Simulation summary

Task: estimate the r2SCAN+SOC result for trigonal Nb6CN2 [P312, #149].
Answer: cell volume V 122.6 Å³ and number of atoms in the cell 9

Task: estimate the GGA-PBE result for tetragonal Li2Mg3As2Se [P4/mmm, #123].
Answer: cell volume V 151.7 Å³, number of atoms in the cell 8 and volume per atom 18.96 Å³

Task: estimate the GGA-PBE result for rhombohedral TlBiTe2 (thallium bismuth ditelluride) [R-3m, #166].
Answer: cell volume V (hexagonal axes, Z = 3) 435.7 Å³

Q: What does MACE-MPA-0 (machine-learned potential) give for trigonal InSe2 [P-3m1, #164]?
A: The unit cell volume (3 atoms) is 77.29 Å³ and the volume per atom is 25.76 Å³.